First-principles data

Within PBE+D3(BJ), Ti₅S₂Se₈ (space group P3̄m1) is found to have a conventional cell volume (15 atoms) of 299.1 Å³ and a volume per atom of 19.94 Å³.

Ni₂LiH₃ (space group Immm) was studied in DFT-r2SCAN, where its conventional cell volume equals 76.92 Å³, its number of atoms in the cell equals 12 and its volume per atom equals 6.410 Å³.

Within DFT-r2SCAN, Ge₆SiC (space group Cm) is found to have a conventional cell volume of 307.7 Å³ and a number of atoms in the cell of 16.

Within DFT-r2SCAN, Pd₂SrSi₂ (space group I4/mmm) is found to have a conventional cell volume (10 atoms) of 185.1 Å³.

Within PBE+U, V₃NaS₂O₁₄ (space group R32) is found to have a conventional cell volume (hexagonal axes) of 802.8 Å³ and a number of formula units Z of 3.

Rh2Cu7 (space group P-31m) was studied in DFT-r2SCAN, where its conventional cell volume equals 108.6 Å³ and its number of formula units Z equals 1.

Ni₂Sr₃O₆ (space group I4/mmm) was studied in DFT-r2SCAN, where its conventional cell volume (Z = 2) equals 287.1 Å³.

CrBaSi₃O₉ (space group P6̄c2) was studied in PBE+U, where its conventional cell volume equals 378.3 Å³ and its number of formula units Z equals 2.

Within DFT-r2SCAN, Be₈Ni₄Co (space group I4/mmm) is found to have a conventional cell volume of 220.7 Å³ and a number of atoms in the cell of 26.

In₄CuPd₅ (space group P4/mmm) was studied in PET-OMat-S (machine-learned potential), where its conventional cell volume equals 171.5 Å³ and its number of atoms in the cell equals 10.

Within DFT-r2SCAN, Sr3MnTiO7 (space group I4mm) is found to have a conventional cell volume (24 atoms) of 299.3 Å³.

hafnium(IV) sulfide (space group P6̄m2) was studied in r2SCAN+D3(BJ), where its conventional cell volume (9 atoms) equals 204.4 Å³ and its volume per atom equals 22.72 Å³.

Within DFT-HSE06, Zr₂CaTeO₈ (space group Cmmm) is found to have a conventional cell volume of 305.3 Å³ and a number of formula units Z of 2.

Within DFT-HSE06, CdPb₃Te₂S₂ (space group Pmmm) is found to have a conventional cell volume of 235.3 Å³ and a number of formula units Z of 1.

Within DFT-PBEsol, HfTaMo2O8 (space group C2/m) is found to have a conventional cell volume of 282.1 Å³ and a number of formula units Z of 2.

SbAl4PAs4 (space group Imm2) was studied in DFT-PBEsol, where its conventional cell volume equals 483.1 Å³, its number of formula units Z equals 2 and its volume per atom equals 24.16 Å³.

La₂Sr₃Ge₃O₁₂ garnet was studied in DFT-r2SCAN, where its conventional cell volume equals 2413 Å³ and its number of atoms in the cell equals 160.

SbI₃Cl₈ (space group P1̄) was studied in SevenNet-0+D3(BJ) (machine-learned potential), where its conventional cell volume equals 385.1 Å³ and its number of atoms in the cell equals 12.

Mo₂NbS₆ (space group Cm) was studied in PBE+D3(BJ), where its conventional cell volume (Z = 2) equals 311.7 Å³.

NaRuIF5 (space group P-1) was studied in r2SCAN+rVV10, where its conventional cell volume equals 262.6 Å³, its number of formula units Z equals 2 and its volume per atom equals 16.41 Å³.

HfRh3 (space group Pm-3m) was studied in DFT-r2SCAN, where its conventional cell volume equals 60.03 Å³, its number of atoms in the cell equals 4 and its volume per atom equals 15.01 Å³.

Within DFT-r2SCAN, Al₃CrMoSi (space group P4mm) is found to have a conventional cell volume of 87.84 Å³ and a number of atoms in the cell of 6.

Sr2HfSi2O8 (space group P4bm) was studied in SevenNet-l3i5 (machine-learned potential), where its conventional cell volume (Z = 2) equals 381.8 Å³ and its volume per atom equals 14.68 Å³.

Within DFT-r2SCAN, HfTi2C (space group Cmmm) is found to have a conventional cell volume of 124.9 Å³ and a number of formula units Z of 2.

Within r2SCAN+rVV10, Au₃SeF (space group P6₃/mmc) is found to have a conventional cell volume (Z = 2) of 195.1 Å³ and a volume per atom of 19.51 Å³.

SnInCu₆ (space group Fm3̄m) was studied in GAM, where its conventional cell volume equals 479.0 Å³ and its number of formula units Z equals 4.

Within DFT-r2SCAN, hafnium titanate (space group P4̄m2) is found to have a conventional cell volume (6 atoms) of 62.82 Å³.

Fe5Ir (space group C2/m) was studied in DFT-HSE06, where its conventional cell volume equals 153.6 Å³, its number of formula units Z equals 2 and its volume per atom equals 12.80 Å³.

Within AM05, ZnCa₃F₈ (space group Cmmm) is found to have a conventional cell volume (24 atoms) of 306.2 Å³.

Within DFT-PBEsol, Ti₂HfBa₃O₉ (space group P3̄m1) is found to have a conventional cell volume of 196.4 Å³, a number of formula units Z of 1 and a volume per atom of 13.10 Å³.

Within MACE-MPA-0 (machine-learned potential), CuAl (space group P2₁/m) is found to have a conventional cell volume (8 atoms) of 110.3 Å³.

AuPt₄ScGe (space group P4/mmm) was studied in DFT-r2SCAN, where its conventional cell volume equals 114.9 Å³, its number of atoms in the cell equals 7 and its volume per atom equals 16.42 Å³.